First-principles data

compound; theory; remark; Cahill-Pohl lower limit to the thermal conductivity at 300 K [W/(m K)]; Cahill–Pohl κ_min(T → ∞) [W/(m K)]; longitudinal acoustic velocity [km/s]; S-wave velocity [km/s]
SiSrOxNy glass (Si:Sr = 81:19, O:N = 62:38); r2SCAN+rVV10; a learned potential made the glass; 1.2; 1.4; 6.57; 3.75
Ge0.41Si0.25Se0.29S0.05 glass; r2SCAN+rVV10; "a learned potential made the glass; its conductivities tend to be high"; 0.52; 0.55; 3.88; 2.22
Ag0.15Ge0.09Te0.56S0.2 glass; r2SCAN+rVV10; "a learned potential made the glass; its conductivities tend to be high"; 0.30; 0.30; 2.54; 1.33
Zr0.51Ba0.28Ti0.21O1.72 glass; r2SCAN+rVV10; a learned potential made the glass; 0.85; 0.95; 5.01; 2.60
Ge0.21Sb0.13Te0.66 glass; r2SCAN+rVV10; "a learned potential made the glass; its conductivities tend to be high"; 0.24; 0.24; 2.24; 1.20
Ge0.43Si0.17Se0.4 glass; r2SCAN+rVV10; "a learned potential made the glass; its conductivities tend to be high"; 0.46; 0.47; 3.45; 1.97
Zr0.54La0.27Ti0.19O1.865 glass; r2SCAN+rVV10; a learned potential made the glass; 0.95; 1.1; 5.44; 2.77
Hf0.63Ti0.27Ta0.1O2.05 glass; r2SCAN+rVV10; a learned potential made the glass; 0.96; 1.1; 4.99; 2.58